{"formula": "BiSO4F", "sg": "No. 12", "xc": "DFT (r2SCAN)", "average volume of bismuth atoms by Bader partitioning [Å^3]": 16.6, "average volume of sulfur atoms by Bader partitioning [Å^3]": 3.6, "average volume of oxygen atoms by Bader partitioning [Å^3]": 15.8, "average volume of fluorine atoms by Bader partitioning [Å^3]": 15.4}